First-principles data

## LiPt3 in R-3m
MACE-MPA-0 (machine-learned potential) results
unit cell volume (hexagonal axes, 12 atoms): 172.7 Å³

## N2OTiZn2 in P6_3mc
r2SCAN results
unit cell volume: 428.0 Å³
number of formula units Z: 6

## AsCa4Ge in P4/mmm
r2SCAN results
unit cell volume (Z = 1): 176.5 Å³

## InLaTe in P4/nmm
r2SCAN results
unit cell volume (Z = 2): 188.5 Å³

## C14H22CoN4O10 in P-1
r²SCAN+rVV10 results
unit cell volume (51 atoms): 443.2 Å³
volume per atom: 8.690 Å³

## In5Sc2Zn in Amm2
r2SCAN results
unit cell volume: 346.7 Å³
number of atoms in the cell: 16

## AlTe in R-3m
rev-vdW-DF2 results
unit cell volume (hexagonal axes): 377.8 Å³
number of formula units Z: 6

## CuGa3Sc2 in P3m1
SOGGA results
unit cell volume (Z = 1): 99.96 Å³

## IrNi2Sc4Zn in R-3m
PBEsol results
unit cell volume (hexagonal axes, Z = 3): 389.6 Å³

## Al27As18Cu8Se18Tl in P-4m2
r²SCANh results
unit cell volume: 1629 Å³
number of atoms in the cell: 72
volume per atom: 22.62 Å³

## Ga2Mn in Cmmm
r²SCAN+rVV10 results
unit cell volume (Z = 4): 177.6 Å³

## Cu8GaGe2 in Immm
r2SCAN results
unit cell volume (22 atoms): 283.2 Å³

## Ba3In2NpO9 in P-3m1
r²SCAN+U results
unit cell volume: 230.4 Å³
number of atoms in the cell: 15
volume per atom: 15.36 Å³

## CuORb in Pnma
r²SCAN+rVV10 results
unit cell volume (Z = 4): 265.7 Å³
volume per atom: 22.14 Å³

## Ir2PdTi in P4/mmm
r2SCAN results
unit cell volume (Z = 1): 57.44 Å³

## Al3Co3Ir4Pt2 in I4/mmm
r2SCAN results
remark: doubtful: it relaxed to a cell whose proportions differ from the given one's by over 8%
unit cell volume (Z = 2): 323.8 Å³